DFT results

| crystal | space group | functional | remark | result |
|---|---|---|---|---|
| zinc blende WN | - | PBEsol | - | volume of the unit cell (8 atoms) 98.59 Å³ |
| SbTaC2 | P63mc | LDA | doubtful: it relaxed to a cell whose proportions differ from the given one's by over 8% | cell volume 140.4 Å³; number of atoms in the cell 8; volume per atom 17.54 Å³ |
| Sc$_{3}$GaO | Pm$\bar{3}$m | HSE06 | - | cell volume V 81.49 Å³; number of formula units Z 1; volume per atom 16.30 Å³ |
| K2NiF4-type Sr$_{2}$CrO$_{4}$ | - | r²SCAN+rVV10 | - | unit cell volume (14 atoms) 178.1 Å³ |
| Rb$_{3}$NaF$_{4}$ | R$\bar{3}$m | r2SCAN | - | unit cell volume (hexagonal axes) 468.7 Å³; number of formula units Z 3 |
| Hf2N2S | P63/mmc | r2SCAN | - | cell volume 140.9 Å³; number of atoms in the cell 10; volume per atom 14.09 Å³ |
| Sc2AlN3 | P-3m1 | PBEsol | - | cell volume (6 atoms) 61.23 Å³ |
| MgHgTe$_{2}$ | P$\bar{4}$m2 | r²SCAN+rVV10 | - | unit-cell volume (4 atoms) 136.1 Å³ |
| GaAl$_{3}$Sb$_{3}$As | Pmm2 | SevenNet-l3i5 (machine-learned potential) | - | conventional cell volume 229.1 Å³; number of atoms in the cell 8 |
| CdI2-type SiS$_{2}$ | P$\bar{3}$m1 | r²SCAN+D3(BJ) | - | cell volume V (3 atoms) 54.31 Å³; volume per atom 18.10 Å³ |
| AgNO$_{3}$ | R$\bar{3}$c | PBEsol | - | conventional cell volume (hexagonal axes, Z = 6) 381.2 Å³ |
| CsLi(BF$_{4}$)$_{2}$ | P$\bar{4}$ | r2SCAN | - | unit cell volume 231.8 Å³; number of formula units Z 1 |
| Heusler LuPd$_{2}$Sn | - | r2SCAN | - | cell volume (Z = 4) 297.3 Å³ |
| Cd4ZnS5 | I-4m2 | r²SCAN+SOC | - | volume of the unit cell 482.1 Å³; number of formula units Z 2 |
| SrZn$_{2}$In$_{2}$ | I4/mmm | r2SCAN | - | unit cell volume (Z = 2) 242.1 Å³ |
| Pb4SnSeTe4 | I4mm | PET-OMat-S (machine-learned potential) | - | volume of the unit cell 682.1 Å³; number of formula units Z 2 |
| Ba$_{2}$Mn$_{2}$Ni$_{8}$Be$_{5}$SiAs$_{4}$ | I4/mmm | r2SCAN | - | volume of the conventional unit cell (Z = 2) 636.2 Å³; volume per atom 14.46 Å³ |
| MgAuPtAl | F$\bar{4}$3m | rVV10 | - | cell volume V (Z = 4) 261.5 Å³ |
| Sr$_{2}$Zn$_{3}$Ge$_{5}$ | P$\bar{4}$m2 | PBEsol | - | volume of the conventional unit cell (10 atoms) 208.3 Å³ |
| LaTi$_{2}$Ir$_{2}$ | I4/mmm | MS2 | - | cell volume (Z = 2) 197.3 Å³ |
| MgPd$_{3}$Au$_{3}$ | P6$_{3}$/m | r2SCAN | - | volume of the unit cell (14 atoms) 227.8 Å³ |
| LaAu$_{2}$AgAl$_{2}$ | P$\bar{3}$m1 | r2SCAN | - | unit cell volume (Z = 1) 123.2 Å³; volume per atom 20.53 Å³ |
| PtAg$_{2}$ | Fm$\bar{3}$m | PET-OMAD-S (machine-learned potential) | - | unit cell volume 234.6 Å³; number of atoms in the cell 12; volume per atom 19.55 Å³ |
| Ti$_{13}$Rh$_{4}$Pt$_{15}$N$_{6}$ | Pm$\bar{3}$m | r2SCAN | - | conventional cell volume (Z = 1) 507.3 Å³ |